DFT results

| crystal | symmetry | method | principal EFG component V_zz at the Ga site [×10²¹ V/m²] | Ga quadrupolar asymmetry parameter η_Q | absolute value of eQV_zz/h at the gallium nucleus [MHz] | highest ν_NQR(Ga) [MHz] |
|---|---|---|---|---|---|---|
| Ni5Zn4Ga | P4/mmm | r2SCAN | -2.76 | 0.00 | 11.4 | 5.71 |